Simulation summary

When K2YPuSe4 (space group P2/m) is calculated with r2SCAN+rVV10, the unit-cell volume is 234.4 Å³, the number of formula units Z is 1 and the volume per atom is 29.30 Å³.
We ran optPBE-vdW on La₆IrTe₂ (space group P6̄2m) and found that its unit-cell volume (9 atoms) is 281.0 Å³.
When Cd₃Zn₂TeSe₄ (space group Imm2) is calculated with r2SCAN+rVV10, the unit-cell volume is 536.8 Å³ and the number of formula units Z is 2.
We ran r2SCAN on Pd3Te (space group I4/mmm) and found that its unit-cell volume (16 atoms) is 314.7 Å³.
When Ni₂Fe₂O₅ (space group C2/m) is calculated with r2SCAN+U, the unit-cell volume (Z = 4) is 368.6 Å³.
When LiNb₂O₅ (space group Cmcm) is calculated with r2SCAN, the unit-cell volume (Z = 4) is 400.6 Å³.
When Sn₅Ge₅Si₂ (space group Cm) is calculated with PBEsol, the unit-cell volume is 649.7 Å³, the number of formula units Z is 2 and the volume per atom is 27.07 Å³.
When rock-salt indium(III) nitride (space group Fm3̄m) is calculated with PBEsol, the unit-cell volume (8 atoms) is 100.5 Å³ and the volume per atom is 12.57 Å³.
We ran PET-OMat-S (machine-learned potential) on MoGeSi (space group I4mm) and found that its unit-cell volume is 86.68 Å³ and its number of atoms in the cell is 6.
When CaSiSe₃ (space group C2/c) is calculated with r2SCAN+rVV10, the unit-cell volume (40 atoms) is 1046 Å³.
When RuIrNiAl₃ (space group P4mm) is calculated with LDA, the unit-cell volume (Z = 1) is 75.39 Å³ and the volume per atom is 12.56 Å³.
When ThVO4Br (space group Cmcm) is calculated with r2SCAN+rVV10, the unit-cell volume is 499.8 Å³ and the number of atoms in the cell is 28.
We ran r2SCAN+rVV10 on LiYGe (space group P6̄2m) and found that its unit-cell volume (9 atoms) is 182.4 Å³ and its volume per atom is 20.27 Å³.
We ran PBE+D3(BJ) on Mo3Se4 (space group R-3m) and found that its unit-cell volume (hexagonal axes) is 369.2 Å³ and its number of atoms in the cell is 21.
When LaAgO₂ (space group R3̄m) is calculated with LDA, the unit-cell volume (hexagonal axes) is 224.6 Å³ and the number of formula units Z is 3.
When dicobalt carbide (Co₂C) (space group Pnnm) is calculated with PBEsol, the unit-cell volume (6 atoms) is 52.71 Å³ and the volume per atom is 8.784 Å³.
We ran PET-OMat-S (machine-learned potential) on ordered Hf₂In₀.₅Ga₀.₅ (space group C2/m) and found that its unit-cell volume is 252.6 Å³ and its number of atoms in the cell is 12.
We ran r2SCAN on Pd₂ZrAl (space group P4/mmm) and found that its unit-cell volume is 64.40 Å³ and its number of atoms in the cell is 4.
When B2 AuCd (space group Pm-3m) is calculated with r2SCAN, the unit-cell volume (Z = 1) is 37.69 Å³.
When Ni₄GaGe (space group Cmcm) is calculated with r2SCAN, the unit-cell volume is 288.5 Å³ and the number of formula units Z is 4.
When Na₂AgCoO₃ (space group P1̄) is calculated with PBE+U, the unit-cell volume is 197.4 Å³ and the number of atoms in the cell is 14.
When bcc iron (space group Im3̄m) is calculated with PBEsol, the unit-cell volume (2 atoms) is 21.61 Å³ and the volume per atom is 10.80 Å³.
When LaPd2Zn3 (space group P6/mmm) is calculated with r2SCAN, the unit-cell volume is 108.5 Å³ and the number of formula units Z is 1.
When In₂PN (space group P4̄m2) is calculated with PET-OMAD-S (machine-learned potential), the unit-cell volume (Z = 1) is 80.13 Å³.